Simulation summary

orthorhombic BiSeI (space group Pnma, #62) by LDA => unit cell volume (Z = 4) 365.1 Å³
tetragonal PtNi2Ge3 (space group P4/mmm, #123) by r²SCAN => unit cell volume (Z = 1) 82.25 Å³
rhombohedral GaAlO3 (space group R-3c, #167) by MACE-MPA-0 (machine-learned potential) => unit cell volume (hexagonal axes) 284.4 Å³, number of formula units Z 6
Zr4CSb4 (space group I4/mmm) by MACE-MPA-0 (machine-learned potential) => unit cell volume 546.4 Å³, number of formula units Z 2, volume per atom 30.36 Å³
rhombohedral BAlNAs (space group R3m, #160) by PET-OMat-S (machine-learned potential) => unit cell volume (hexagonal axes) 302.7 Å³, number of formula units Z 6
monoclinic BiAlB2O6 (space group C2, #5) by GGA-PBEsol => unit cell volume (Z = 2) 281.8 Å³
KAl2GeAs (space group P63mc) by r2SCAN+rVV10 => unit cell volume 241.0 Å³, number of formula units Z 2, volume per atom 24.10 Å³
hexagonal TmTe (space group P63/mmc, #194) by r²SCAN => unit cell volume 224.6 Å³, number of formula units Z 4, volume per atom 28.07 Å³